Calculated properties

| Compound | Symmetry | Theory | Result |
|---|---|---|---|
| fluorite-type tin dioxide | - | DFT-PBE | volume of the conventional unit cell (12 atoms) 135.9 Å³; volume per atom 11.32 Å³ |
| BaMgO2 | P4/nmm | B3PW91 | volume of the conventional unit cell 121.0 Å³; number of formula units Z 2 |